We ran r²SCAN on Cs2PuTa3O12 [R-3m] and found that its DOS effective mass md* of the conduction band is 1.7 m_e, its 300 K effective density of conduction-band states NC is 5.6e+19 cm⁻³, its energy difference from the first conduction band to the next with the same spin is 0.12 eV, its effective mass of holes is 2.8 m_e, its hole DOS effective mass is 10 m_e and its Nv at 300 K is 8.3e+20 cm⁻³.

When Ca2Ir2P [C2/c] is calculated with r²SCAN, the shear modulus G is 39.9 GPa, the Young's modulus (Y) is 106 GPa, the transverse contraction ratio is 0.33, the crystal density is 8.32 g cm⁻³, the bulk modulus of elasticity is 96.0 GPa and the universal anisotropy is 0.63.

We ran PET-OMat-S (machine-learned potential) on Pb2Mg6Se4Te3S [Fmm2] and found that its lowest zone-center optical phonon frequency (negative if imaginary) is 21.28 cm-1.

We ran PET-MAD-S 1.6 (machine-learned potential) on TaTiPtAl3 [P-3m1] (ordered, space group P-3m1, 62% unlike pairs) and found that its Hill-averaged shear modulus GH is 101.1 GPa, its VRH Young's modulus is 252.4 GPa, its highest Gamma-point phonon wavenumber of the calculated cell is 555.6 cm-1, its total energy with respect to the P63mc-ordered phase is -1.032 meV atom⁻¹, its ν_VRH is 0.249 and its longitudinal sound velocity vl (polycrystalline) is 5.779 km s⁻¹.

We ran HSE on MgZrN2 [I41/amd] and found that its calculated minimum vertical gap between the valence and conduction bands is 1.60 eV.

When Y2Co4SiGe [Amm2] (spin-restricted) is calculated with GGA-PBEsol, the electronic density of states near the Fermi level (within about 0.4 eV) is 0.775 states/eV per atom and the energy difference ΔE relative to the calculation started from ferromagnetic (FM) order is -0.04 meV per Co atom.

When NaLi3Ti2O6 [C2/m] is calculated with r²SCAN, the mh* (∥ a) is 1.0 m_e, the b-axis hole mass mh,b is 2.2 m_e and the out-of-plane hole effective mass (⊥ ab) is 4.8 m_e.

We ran r²SCAN on CoNb4S8(10-10) surface [P63/mmc] (terminated by 2 Nb over 4 S) and found that its magnetic moment within the atomic spheres of the uppermost Co atoms is 1.93 Bohr magnetons.

We ran PET-OMAD-S (machine-learned potential) on a neutral Nb monovacancy (site 1 of 2) in ZrNb3N4 [P-6m2] (32-site supercell, all Δμ = 0 relative to the elemental phases) and found that its formation energy is 2.76 eV.

We ran r²SCAN on Fe2Co [Cmcm] and found that its mean Bader effective charge QB of Fe is 0.13 e and its mean Bader effective charge QB of Co is -0.26 e.

When Sr2Nb5O9 [P4/mmm] is calculated with r²SCAN, the Fermi-level density of states is 0.15 per eV per atom.

When Au3In on 6H-SiC(000-1) is calculated with r²SCAN, the interfacial energy σ is 1.39 J/m².